DFT results

| Compound | Space group | Theory | C_V at 50 K [J/(mol K)] | C_V at 100 K [J/(mol K)] | C_V at 200 K [J/(mol K)] | C_V at 298 K [J/(mol K)] | C_V at 600 K [J/(mol K)] | C_V at 1000 K [J/(mol K)] |
|---|---|---|---|---|---|---|---|---|
| chalcopyrite ZnGeAs2 | - | r2SCAN | 28.0 | 60.0 | 86.0 | 93.2 | 98.0 | 99.2 |
| orthorhombic Ca3GeO | Pnma, orthorhombic | r2SCAN | 29.5 | 68.0 | 102.0 | 113.5 | 121.5 | 123.5 |
| monoclinic Ba3NF3 | P21/m, monoclinic | r2SCAN | 58.8 | 114.1 | 153.3 | 163.8 | 171.5 | 173.6 |
| orthorhombic CdVO3Cl | Pnma, orthorhombic | r2SCAN | 30.6 | 64.8 | 100.8 | 118.2 | 138.6 | 145.2 |